First-principles data

When ScNaRbF₅ (C2/c) is calculated with r²SCAN, the avg. Bader charge (Rb) is 0.92 e, the avg. Bader charge (Na) is 0.91 e, the avg. Bader charge (Sc) is 2.25 e and the avg. Bader charge (F) is -0.81 e.

When In₂Ni₄N (I4/mmm) is calculated with r²SCAN, the avg. Bader charge (Ni) is 0.10 e, the avg. Bader charge (In) is 0.42 e and the avg. Bader charge (N) is -1.22 e.